First-principles data

La6AsP2Se3 (space group C2/m, #12) / r2SCAN+rVV10 (remark: metallic, and in good metals electrons carry most of the heat) / bulk over shear modulus 1.76 / longitudinal sound speed 4.73 km/s / transverse sound speed 2.69 km/s / mean sound speed 2.99 km/s / Debye temperature 292 K / minimum lattice thermal conductivity 0.61 W/(m K)